the Bethe-Salpeter equation (on r2SCAN's bands, from G0W0's gap) gives SrO2 (P3_121) (gap: G0W0) a computed photon energy of the first bright exciton (counted from G0W0's gap) of 4.09 eV.